Calculated properties

With r²SCAN, we obtain for ZnZr2Sc2 (space group I4/mmm) a width of hyperbolic range of 0.00 eV and a mean interband ε2 from 800 to 2500 nm of 47.

Calculations on GaAu2AgBa (space group I-4m2) with r²SCAN yield a width of hyperbolic range of 0.00 eV and a mean interband ε2 from 800 to 2500 nm of 33.